Computed values

Calculations on Sn3In4O12 (No. 2) with a search for hops corrected in HSE06 (with a learned potential, which alone relaxed some or all structures) (remark: here with no correction for the supercell's size) yield a V_O hopping barrier E_mig for the easiest percolating pathway at the HSE06 level of 0.74 eV.